BaNdFe2O5 (Pmma) by r2SCAN+U and PBEsol+U → wavenumber of the most intense infrared band 296 cm⁻¹, intensity of the strongest infrared line 1735 km/mol, total infrared absorption intensity 7408 km/mol, ωLO,max 686 cm⁻¹
LiAsF6 (R-3) by DFT-r2SCAN → wavenumber of the most intense infrared band 676 cm⁻¹, intensity of the strongest infrared line 594 km/mol, total infrared absorption intensity 2036 km/mol, ωLO,max 753 cm⁻¹
Zn3BeTe4 (P-43m) by r2SCAN+rVV10 and r2SCAN → wavenumber of the most intense infrared band 419 cm⁻¹, intensity of the strongest infrared line 883 km/mol, total infrared absorption intensity 1639 km/mol, ωLO,max 431 cm⁻¹
CaLa2RhO6 (P21/c) by PBEsol+U → wavenumber of the most intense infrared band 521 cm⁻¹, intensity of the strongest infrared line 1365 km/mol, total infrared absorption intensity 9134 km/mol, ωLO,max 638 cm⁻¹
NiTiTeO6 (P-31c) by r2SCAN+U and HSE06 → wavenumber of the most intense infrared band 328 cm⁻¹, intensity of the strongest infrared line 2886 km/mol, total infrared absorption intensity 8606 km/mol, ωLO,max 757 cm⁻¹
LaCu2ScO2Se2 (P4mm) by DFT-r2SCAN → wavenumber of the most intense infrared band 302 cm⁻¹, intensity of the strongest infrared line 3418 km/mol, total infrared absorption intensity 6554 km/mol, ωLO,max 566 cm⁻¹
PtSnSe (Pca2_1) by DFT-r2SCAN → wavenumber of the most intense infrared band 157 cm⁻¹, intensity of the strongest infrared line 106 km/mol, total infrared absorption intensity 557 km/mol, ωLO,max 218 cm⁻¹
NaNdS2 (R-3m) by DFT-r2SCAN → wavenumber of the most intense infrared band 174 cm⁻¹, intensity of the strongest infrared line 1289 km/mol, total infrared absorption intensity 1658 km/mol, ωLO,max 305 cm⁻¹
brannerite-type MnV2O6 by r2SCAN+U and HSE06 → wavenumber of the most intense infrared band 509 cm⁻¹, intensity of the strongest infrared line 4394 km/mol, total infrared absorption intensity 11848 km/mol, ωLO,max 962 cm⁻¹
Mg2TeS (I-42d) by r2SCAN+rVV10 and r2SCAN → wavenumber of the most intense infrared band 295 cm⁻¹, intensity of the strongest infrared line 396 km/mol, total infrared absorption intensity 1395 km/mol, ωLO,max 387 cm⁻¹
LiCaP3O9 (P-1) by DFT-r2SCAN → wavenumber of the most intense infrared band 886 cm⁻¹, intensity of the strongest infrared line 1334 km/mol, total infrared absorption intensity 9563 km/mol, ωLO,max 1331 cm⁻¹
C8H20BNaO4 (P2_12_12) by r2SCAN+rVV10 and r2SCAN → wavenumber of the most intense infrared band 1011 cm⁻¹, intensity of the strongest infrared line 800 km/mol, total infrared absorption intensity 5233 km/mol, ωLO,max 3105 cm⁻¹
Zn2NF (I-42d) by DFT-r2SCAN → wavenumber of the most intense infrared band 694 cm⁻¹, intensity of the strongest infrared line 356 km/mol, total infrared absorption intensity 1588 km/mol, ωLO,max 750 cm⁻¹
orthorhombic CrVO4 (Cmcm) by r2SCAN+U and HSE06 → wavenumber of the most intense infrared band 655 cm⁻¹, intensity of the strongest infrared line 2099 km/mol, total infrared absorption intensity 6203 km/mol, ωLO,max 1017 cm⁻¹
Cs2SiP2 (Ibam) by r2SCAN+rVV10 and r2SCAN → wavenumber of the most intense infrared band 414 cm⁻¹, intensity of the strongest infrared line 1225 km/mol, total infrared absorption intensity 1783 km/mol, ωLO,max 482 cm⁻¹
GdRuO4 (C2/c) by r2SCAN and HSE06 → wavenumber of the most intense infrared band 491 cm⁻¹, intensity of the strongest infrared line 1436 km/mol, total infrared absorption intensity 6822 km/mol, ωLO,max 770 cm⁻¹
CaSnO3 (P2_1/c) by DFT-r2SCAN → wavenumber of the most intense infrared band 321 cm⁻¹, intensity of the strongest infrared line 727 km/mol, total infrared absorption intensity 3432 km/mol, ωLO,max 701 cm⁻¹
CdZn3Te4 (P-43m) by r2SCAN+rVV10 and r2SCAN → wavenumber of the most intense infrared band 175 cm⁻¹, intensity of the strongest infrared line 741 km/mol, total infrared absorption intensity 1078 km/mol, ωLO,max 198 cm⁻¹
Sr6NiRu2O12 (C2/m) by r2SCAN+U and HSE06 → wavenumber of the most intense infrared band 637 cm⁻¹, intensity of the strongest infrared line 4264 km/mol, total infrared absorption intensity 20949 km/mol, ωLO,max 790 cm⁻¹
Mg6HfS8 (Fm-3m) by DFT-r2SCAN → wavenumber of the most intense infrared band 226 cm⁻¹, intensity of the strongest infrared line 6916 km/mol, total infrared absorption intensity 8258 km/mol, ωLO,max 384 cm⁻¹
Sr2SnBiP (P2_1/m) by r2SCAN+rVV10 and r2SCAN → wavenumber of the most intense infrared band 285 cm⁻¹, intensity of the strongest infrared line 589 km/mol, total infrared absorption intensity 1546 km/mol, ωLO,max 315 cm⁻¹
NaEr(SO4)2 (P2_1/m) by DFT-r2SCAN → wavenumber of the most intense infrared band 1089 cm⁻¹, intensity of the strongest infrared line 1566 km/mol, total infrared absorption intensity 7140 km/mol, ωLO,max 1314 cm⁻¹